formula	space group	method	real part of the dielectric function at 633 nm	absorptive part ε_2 of the complex permittivity for 633 nm light
In₂Al	I4/mcm	r²SCAN	-44	20
Sc3WC3	Cmcm	r²SCAN	6.2	13
Ti₂Nb₆Ru	C2/m	r²SCAN	-4.5	29
Rb₃Sn₄Br₁₂	Im3̄	r²SCAN+rVV10	5.2	0.16
Ti3MoC4	I4/mmm	r²SCAN	8.6	12
Sr2CaMg3	P4/mmm	r²SCAN	-4.8	11
Cu₂SbSe₃	C2/m	r²SCAN+rVV10	12	6.5
Nb2Fe3Ga	P63/mmc	r²SCAN	0.31	26
PdTeSe	P2₁/m	r²SCAN	-11	24
YAgBi2	P4/nmm	r²SCAN+rVV10	2.0	22
YZrRhCu	F-43m	r²SCAN	-1.9	12
Ni₂RhPd	Pmmm	r²SCAN	-21	25